First-principles data

compound	space group	case	method	remark	result
ZnMg₆Sb	Amm2	-	r²SCAN	-	number of electrons per f.u. not assigned to any atom 2.60
K2SrP4O12	I-4	-	r²SCAN	-	vibrational Helmholtz free energy at 50 K 89 meV per atom; vibrational Helmholtz free energy at 100 K 87 meV per atom; vibrational Helmholtz free energy at 200 K 77 meV per atom; vibrational Helmholtz free energy at 298 K 60 meV per atom; vibrational Helmholtz free energy at 600 K -22 meV per atom; vibrational Helmholtz free energy at 1000 K -183 meV per atom
Zn₅Cu₄Pt	P4/mmm	-	r²SCAN	-	real permittivity ε′ at 633 nm -17; imaginary permittivity ε″ at 633 nm 6.4
Zn₂CdS₃	Cc	-	r²SCAN	-	Cd-site V_zz 1.41 ×10²¹ V/m²; electric field gradient asymmetry η at the cadmium nucleus 0.51
Sm₃SbO₃	C2/m	-	r²SCAN	-	C46 2.0 GPa
Fe₂HfSc	Fm-3m	-	r²SCAN with spin–orbit coupling	-	m_orb(Fe) for M ∥ c 0.065 μ_B
MoSbBi	I4/mmm	(001) in-plane biaxial strain of +1.5%	HSE06+D3(BJ)	doubtful	electronic DOS in a window of about ±0.2 eV centered on the Fermi energy 0.460 states/eV per atom
CsMnCl3	Pm-3m	-	r²SCAN+U+rVV10	-	largest sphere-integrated spin magnetic moment 4.48 μ_B
Cu₂AgPS₄	I-42m	Ag-site vacancy (V_Ag), in the growth limit that most favours this defect	r²SCAN with HSE06 band edges	-	formation energy ΔE_f with the Fermi level at the center of the bandgap -0.63 eV
silver bichromate (10-1)	P-1	top layer O (out of CrO), then O, O, Cr (out of CrO) and CrO, from the bulk band edges	r²SCAN	-	surface ionisation energy 7.48 eV
Fm-3m Al(100) on I-42d CaGeN2(001)	-	-	r²SCAN+rVV10 with HSE06 band edges	this method failed a lab check: a barrier's change between two metals on one substrate	φ_Bn 1.89 eV; φ_Bp 2.12 eV
Al₂Sc₆O (111)	Fm-3m	10.1 Å thick film	r²SCAN+rVV10	-	E_surf 1.56 J/m2
RhLaGe	P2₁/c	-	r²SCAN	-	C46 -4.7 GPa
BeAg₂GeS₄	I-4	Ge-on-S antisite (Ge_S), in the growth limit that most favours this defect	r²SCAN with HSE06 band edges	-	ΔE_f(q = -2) with the Fermi energy at the VBM 6.70 eV
RuTi₄Zr	C2/m	-	r²SCAN	-	incompressibility 132 GPa
Ba2PtNi3	R-3m	-1% uniaxial strain along [0001]	r²SCAN	-	mean transverse normal strain 0.385 %